{"compound": "alpha-Zn3P2", "space_group": "P42/nmc", "method": "DFT-PBEsol", "cell volume V (Z = 8) [Å³]": 715.7, "volume per atom [Å³]": 17.89}
{"compound": "CoTiGe", "space_group": "P-62m", "method": "DFT (LDA)", "unit cell volume [Å³]": 115.8, "number of formula units Z": 3}
{"compound": "Pd2Zr3Hf", "space_group": "P4mm", "method": "HISS", "unit-cell volume [Å³]": 119.5, "number of formula units Z": 1, "volume per atom [Å³]": 19.92}
{"compound": "ZnFe2Te4", "space_group": "I-42m", "method": "DFT-r2SCAN", "conventional cell volume (Z = 2) [Å³]": 417.8}
{"compound": "InCd2LiTe4", "space_group": "I-42m", "method": "PET-MAD-S 1.6+D3(BJ) (machine-learned potential)", "volume of the conventional unit cell [Å³]": 533.0, "number of formula units Z": 2}
{"compound": "Ca2MgTe3", "space_group": "Cc", "method": "vdW-DF-cx", "cell volume [Å³]": 966.5, "number of formula units Z": 4, "volume per atom [Å³]": 40.27}
{"compound": "ZrS3", "space_group": "P21/m", "method": "GFN1-xTB (tight binding)", "remark": "doubtful: it relaxed to a cell whose proportions differ from the given one's by over 8%", "conventional cell volume [Å³]": 151.5, "number of formula units Z": 2}
{"compound": "NaCl-type GdAs", "method": "vdW-DF3-opt2", "volume of the conventional unit cell (Z = 4) [Å³]": 200.2}
{"compound": "AlFeCr7Ta3", "space_group": "P3m1", "method": "DFT-r2SCAN", "unit cell volume [Å³]": 158.7, "number of formula units Z": 1, "volume per atom [Å³]": 13.22}
{"compound": "HfGeTe", "space_group": "P4/nmm", "method": "DFT-PBEsol", "unit cell volume (Z = 2) [Å³]": 124.4, "volume per atom [Å³]": 20.73}
{"compound": "InAlPt", "space_group": "P4/nmm", "method": "DFT-HSE06", "volume of the conventional unit cell [Å³]": 116.7, "number of atoms in the cell": 6, "volume per atom [Å³]": 19.44}
{"compound": "AgK5Te3", "space_group": "P-62m", "method": "DFT (LDA)", "cell volume V (9 atoms) [Å³]": 344.7, "volume per atom [Å³]": 38.30}
{"compound": "GaAlHf6P", "space_group": "P-6", "method": "HSEsol", "cell volume [Å³]": 170.8, "number of atoms in the cell": 9}
{"compound": "MoVN2", "space_group": "P-6m2", "method": "DFT-PBE", "cell volume V (4 atoms) [Å³]": 37.75}
{"compound": "Cs3B3Se10", "space_group": "P-1", "method": "r2SCAN+rVV10", "cell volume (32 atoms) [Å³]": 912.0}
{"compound": "Co2BaP2", "space_group": "I4/mmm", "method": "DFT-r2SCAN", "volume of the unit cell (10 atoms) [Å³]": 178.6}